First-principles data

MgCd2ZnO4 (Imma) was studied in r²SCAN, where its specific heat capacity at constant volume c_V (T = 298 K) equals 0.449 J g⁻¹ K⁻¹. Experimentally, RuS2 (Pa-3) has a formation enthalpy of -49.2 kcal/mol (298 K). pyrite-type RuS₂ was studied in PBE0, where its ΔH_f equals -0.83 eV atom⁻¹. Fr₂AsOF₅ (I4mm, tetragonal) was studied in r²SCAN shifted to the HSE06 gap, where its zero-frequency electronic refractive index equals 1.51, its ε_inf equals 2.28, its refractive index at 589 nm equals 1.52, its Δn (long-wavelength limit) equals 0.016, its 589 nm birefringence equals 0.016 and its Abbe number V_d equals 72. Within GFN1-xTB (tight binding), B₄SbAs₃ (P-43m, cubic) is found to have a V/N of 13.8 Å3/atom. Within r²SCAN+SOC, ordered CuBSe₁.₅S₀.₅ (C2, monoclinic) is found to have an undoped electrical conductivity over relaxation time along the best-conducting direction at 900 K of 0.00024 ×10¹⁸ per Ω m s, an undoped conductivity-to-relaxation-time ratio in the second most conductive principal direction at 900 K of 0.00021 ×10¹⁸ per Ω m s and an undoped electrical conductivity over relaxation time along the third principal axis at 900 K of 0.00014 ×10¹⁸ per Ω m s. AgSbF₆ (Fm-3m, cubic) was studied in r²SCAN, where its hydrostatic pressure coefficient of the energy gap equals -166 meV/GPa, its calculated slope of E_g versus the natural logarithm of volume equals 5.16 eV, its calculated volume deformation potential of the minimum direct band gap equals 5.15 eV and its B equals 31.1 GPa. α-W(110) on LaVO₄(011) was studied in r²SCAN+rVV10 (remark: this method failed a lab check: work of separation), where its interfacial work of separation equals 1.12 J m-2. Sr₂NF (Fd-3m, cubic) was studied in r²SCAN, where its B equals 62.0 GPa.